Computed values

GaInPd2Ba (P4/nmm, #129) | DFT-r2SCAN | unscreened plasma energy of the conduction electrons: 4.79 eV | minimum Drude plasma frequency over polarization directions: 3.76 eV | lowest plasmon excitation energy: 10.80 eV | plasmonic figure of merit −ε′/ε″ at 633 nm: 0.96 | total solar absorptance of an opaque surface: 33 % | daylight transmittance of a 10 nm film: 39 %
HfO2 (Pca21), Sc on Hf's site next to Zr on Hf's site | DFT-r2SCAN (remark: the host may rearrange around Sc_Hf(+1)) | association energy for (Sc_{Hf}-Zr_{Hf})^{+} from Sc_{Hf}^{+} + Zr_{Hf}^{0} (positive means attraction): -0.04 eV
BN (P63/mmc, #194), V_{N} center | DD-RSH-CAM (remark: The perfect crystal gains by a distortion that a defect or a carrier set off in another calculation, so it is probably unstable at 0 K, and these numbers are for the undistorted form; From another starting structure this defect rearranged the whole cell, so a lower form exists, its energies are upper limits, and its levels may be wrong) | (0/+) CTL above the VBM: 3.86 eV | (0/+) CTL below the CBM: 2.20 eV | (−/0) CTL above the VBM: 4.97 eV | (−/0) CTL below the CBM: 1.10 eV
TiPbO3 (Pbcm, #57) | DFT-r2SCAN | E_form: -2.49 eV atom⁻¹; vs expt.: TiPbO3 (distorted CaTiO3 type, P4mm): formation enthalpy = -286.5 kcal/mol, or -2.485 eV/atom (298 K)
TaHfMo2P4 (Amm2) | PET-OMat-S (machine-learned potential) | B0: 184 GPa
Mg2IrIn (P63/mmc) | DFT-r2SCAN (remark: metallic, and in good metals electrons carry most of the heat) | bulk-to-shear modulus ratio: 3.23 | longitudinal wave velocity: 4.20 km s⁻¹ | sound velocity vT (shear mode): 1.97 km s⁻¹ | average sound velocity: 2.21 km s⁻¹ | Debye temperature: 246 K | amorphous limit of the lattice thermal conductivity: 0.63 W/(m·K)
Hg3AsSe4I (P63mc, #186), at 300 K | r2SCAN+rVV10 | frequency below which phonons contribute 50% of κL: 18 cm^-1 | frequency below which phonons contribute 90% of κL: 39 cm^-1
ClF3 (Pnma) | r2SCAN+rVV10 | average atomic basin volume of chlorine from Bader analysis: 14.9 Å³ | average atomic basin volume of fluorine from Bader analysis: 13.5 Å³